Simulation summary

## HfBa3F10 (Cmcm, orthorhombic), neutral missing hafnium atom, Hf-rich chemical potentials
DFT-r2SCAN results
change of net moment: 0.0 μB

## RuIn3 (P42/mnm), neutral Ru vacancy, Ru-rich
DFT-r2SCAN results
change of net moment: 0.0 μB

## Al2Ge2O7 (C2/c, monoclinic), neutral missing germanium atom, Ge-rich chemical potentials
DFT-r2SCAN results
change of net moment: 0.0 μB

## orthorhombic TiGdO3, neutral missing oxygen atom, Wyckoff position 8d at (0.19, 0.56, 0.69), in the O-rich limit
r2SCAN+U results
change of net moment: 0.0 μB

## calcium-ferrite-type Ga2CaO4 (Pnma, orthorhombic), neutral missing calcium atom, Ca-rich chemical potentials
DFT-r2SCAN results
change of net moment: 0.0 μB

## As2Te2S (R-3m, rhombohedral), neutral missing sulfur atom, S-rich chemical potentials
r2SCAN+rVV10 results
change of net moment: 0.0 μB

## CaNi4O8 (R-3m), neutral Ca vacancy, Ca-rich
r2SCAN+U results
change of net moment: 0.0 μB

## Fe3YBa2O8 (P4/mmm, tetragonal), neutral missing oxygen atom, Wyckoff position 2h (0.5, 0.5, 0.32), in the O-rich limit
r2SCAN+U results
change of net moment: 0.0 μB